Computed values

Within mBEEF, NaRbSe₂Zn (I4̄m2) is found to have a volume of the unit cell (Z = 2) of 275.9 Å³. Ca2MoO5 (C2) was studied in r²SCAN, where its unit-cell volume equals 240.5 Å³ and its number of formula units Z equals 2. BiSbIn2O6 (R3) was studied in HSE, where its unit cell volume (hexagonal axes) equals 458.0 Å³ and its number of atoms in the cell equals 30. Within GGA-PBEsol, LiLuPdSn (F-43m) is found to have a cell volume (Z = 4) of 284.3 Å³. Within PBEsol+D3(BJ), Al₂NP (P3m1) is found to have a conventional cell volume (Z = 1) of 59.10 Å³. Within GFN1-xTB (tight binding), Si2Ge3 (C2/m) is found to have a volume of the unit cell (20 atoms) of 467.3 Å³. CoPd₄PtScTi (P4/mmm) was studied in r²SCAN, where its cell volume (Z = 1) equals 118.5 Å³ and its volume per atom equals 14.81 Å³. C₁₁H₁₆N₂O₄S (P2₁) was studied in r2SCAN+rVV10, where its volume of the conventional unit cell equals 631.7 Å³, its number of formula units Z equals 2 and its volume per atom equals 9.290 Å³. Within r²SCAN, CuSeTl (P6₃/mmc) is found to have a volume of the unit cell (6 atoms) of 143.3 Å³. Si3Ge2Sn (I-4m2) was studied in OFR2, where its conventional cell volume (Z = 2) equals 273.5 Å³ and its volume per atom equals 22.79 Å³. Ti2IrSi2 (Immm) was studied in HSE, where its cell volume V equals 145.9 Å³ and its number of formula units Z equals 2. Within HSEsol, AuRuVZn (F4̄3m) is found to have a unit cell volume of 227.6 Å³ and a number of atoms in the cell of 16. NaNi₂O₄ (P2₁/m) was studied in r2SCAN+U, where its conventional cell volume equals 153.3 Å³, its number of atoms in the cell equals 14 and its volume per atom equals 10.95 Å³. Within SG4, Ca6AlPbO2 (Fm-3m) is found to have a volume of the conventional unit cell of 888.4 Å³ and a number of atoms in the cell of 40. Within PET-OMat-S (machine-learned potential), AlAs₄Ga₃ (Cc) is found to have a volume of the conventional unit cell of 759.6 Å³, a number of formula units Z of 4 and a volume per atom of 23.74 Å³. CrSi2 (I4/mmm) was studied in r²SCAN, where its volume of the conventional unit cell equals 69.68 Å³ and its number of atoms in the cell equals 6.